Simulation summary

When the (001) surface of β-Cu₄Ti (6.4 Å film) is calculated with PBEsol+DMFT, the γel is 5.635 mJ/(mol K²).
When the (0001) surface of heazlewoodite-type trinickel diselenide (Ni3Se2) (9.5 Å film) is calculated with PBEsol+DMFT, the γel is 16.850 mJ/(mol K²).
When a (101̄0) slab of Ga₂Pd₂ScLa (about 12 Å thick) is calculated with PBEsol+DMFT, the γel is 11.028 mJ/(mol K²).
We ran r2SCAN on Ni₂BaS₄ (space group P2₁/m) and found that its Cv(50 K) is 37.8 J/(mol K), its Cv(100 K) is 86.1 J/(mol K), its Cv(200 K) is 137.2 J/(mol K), its Cv(298 K) is 155.4 J/(mol K), its Cv(600 K) is 169.4 J/(mol K) and its Cv(1000 K) is 172.9 J/(mol K).
We ran r2SCAN on Os₄CaSi₂ (space group Cmmm) and found that its hull distance is 0.0 meV/atom, its cohesive energy Ec is 6.71 eV per atom, its D(EF) is 0.16 per eV per atom, its unrenormalized Sommerfeld coefficient γ0 is 2.66 mJ/(mol K²), its calculated density is 12.81 g/cc and its ΔHf (incl. SOC) is -0.431 eV per atom.
When trilayer nickelate La438 (La4Ni3O8) is calculated with PBEsol+DMFT, the γel is 27.22 mJ/(mol K²).
When In8Ga2Sn (space group C2/m) is calculated with r2SCAN, the cohesive energy Ec is 2.49 eV per atom, the D(EF) is 0.44 per eV per atom, the unrenormalized Sommerfeld coefficient γ0 is 11.4 mJ/(mol K²), the calculated density is 7.00 g/cc and the ΔHf (incl. SOC) is 0.069 eV per atom.
We ran r2SCAN on AlGaTe₃ (space group R3c) and found that its frequency of the lowest Γ-point optical mode (negative values denote imaginary frequencies) is 52.42 cm^-1, its average linear CTE at 300 K is 14.23 ppm/°C, its thermodynamic Grüneisen parameter γth at 300 K is 1.640, its constant-pressure heat capacity at 300 K is 122.65 J/(mol K) and its 298.15 K entropy is 203.70 J/(mol K).
We ran r2SCAN on Sn₂Ga₃FeY₃ (space group P6̄2m) and found that its hull distance is 127 meV/atom, its cohesive energy Ec is 4.12 eV per atom, its D(EF) is 0.29 per eV per atom, its unrenormalized Sommerfeld coefficient γ0 is 6.03 mJ/(mol K²), its calculated density is 6.53 g/cc and its ΔHf (incl. SOC) is -0.561 eV per atom.
We ran PBEsol+DMFT on CoTiNi2N (space group P4/mmm) (on the lattice of CoPtNi2N) and found that its γel is 18.595 mJ/(mol K²).
We ran r2SCAN on Ga₂Rh₅Sb (space group Pbam) and found that its hull distance is 21 meV/atom, its cohesive energy Ec is 4.91 eV per atom, its D(EF) is 0.70 per eV per atom, its unrenormalized Sommerfeld coefficient γ0 is 13.28 mJ/(mol K²), its calculated density is 10.94 g/cc and its ΔHf (incl. SOC) is -0.479 eV per atom.
When SnCuPdSc (space group F4̄3m) is calculated with r2SCAN, the hull distance is 46 meV/atom, the cohesive energy Ec is 4.45 eV per atom, the D(EF) is 0.34 per eV per atom, the unrenormalized Sommerfeld coefficient γ0 is 3.24 mJ/(mol K²), the calculated density is 8.20 g/cc and the ΔHf (incl. SOC) is -0.623 eV per atom.